| Formula | Symmetry | Method | Result |
|---|---|---|---|
| Ti2TaCu | P4/mmm | PET-OMat-S (machine-learned potential) | unit-cell volume (4 atoms) 64.39 Å³; volume per atom 16.10 Å³ |
| tetragonal Tb5Zn4In | P4/mmm | r²SCAN | unit-cell volume (Z = 1) 233.5 Å³ |
| orthorhombic Ba2Ag3Ga | Pmm2 | r²SCAN | unit-cell volume (Z = 1) 175.9 Å³ |
| Mg5Ti3 | I4/mmm | r²SCAN | unit-cell volume 315.0 Å³; number of atoms in the cell 16; volume per atom 19.69 Å³ |
| 2H-silicon carbide | - | SevenNet-l3i5 (machine-learned potential) | unit-cell volume (Z = 2) 42.00 Å³; volume per atom 10.50 Å³ |
| monoclinic ZrSnPtS4Se2 | Cm | r²SCAN+rVV10 | unit-cell volume (18 atoms) 420.1 Å³ |
| rhombohedral LaCuAuAg | R3m | r²SCAN+SOC | unit-cell volume (hexagonal axes) 260.0 Å³; number of formula units Z 3 |
| Si2S3 | R-3m | rVV10 | unit-cell volume (hexagonal axes, Z = 3) 271.3 Å³; volume per atom 18.09 Å³ |
| Ag2HgSiSeTe3 | Cm | MACE-MPA-0+D3(BJ) (machine-learned potential) | unit-cell volume 473.4 Å³; number of formula units Z 2 |
| monoclinic ordered Sr1.75Ca0.25As | C2/m | PBEsol | unit-cell volume 741.8 Å³; number of atoms in the cell 24 |
| hexagonal NbAuAl | P63/mmc | HSE12 | unit-cell volume 99.42 Å³; number of formula units Z 2 |
| monoclinic LaAlSeS | Pm | PBEsol | unit-cell volume 177.1 Å³; number of formula units Z 2 |
| tetragonal MgAl8 | I4/mmm | HSE06 | unit-cell volume (Z = 2) 304.3 Å³ |
| tetragonal LiLaBi2 | P4/nmm | r²SCAN | unit-cell volume (8 atoms) 230.3 Å³ |
| trigonal Pb3H4Br2 | P-3m1 | HSE06 | unit-cell volume (Z = 1) 204.3 Å³; volume per atom 22.70 Å³ |
| tetragonal TiSeN2S | I-4m2 | PET-MAD-S 1.6 (machine-learned potential) | unit-cell volume 143.9 Å³; number of formula units Z 2 |
| orthorhombic Pr3GaO6 | Cmc21 | r²SCAN | unit-cell volume 614.8 Å³; number of atoms in the cell 40 |
| orthorhombic KTaMoO6 | Pnma | HSE06 | unit-cell volume 593.6 Å³; number of formula units Z 4; volume per atom 16.49 Å³ |
| monoclinic Cd2Pb2BiAs3 | C2 | PET-MAD-S 1.6 (machine-learned potential) | unit-cell volume (16 atoms) 511.8 Å³ |
| trigonal KAsTeO6 | P312 | r²SCANh | unit-cell volume 130.4 Å³; number of formula units Z 1 |
| TbBi2O4Cl | P4/mmm | r²SCAN | unit-cell volume (8 atoms) 134.5 Å³; volume per atom 16.81 Å³ |
| trigonal TaIr3Au2 | P-3m1 | r²SCAN | unit-cell volume (24 atoms) 376.3 Å³; volume per atom 15.68 Å³ |
| Hf5Te4 | I4/m | r²SCAN+rVV10 | unit-cell volume (Z = 2) 429.1 Å³ |
| monoclinic In3GaTeS3 | Pm | PBEsol | unit-cell volume 194.8 Å³; number of formula units Z 1 |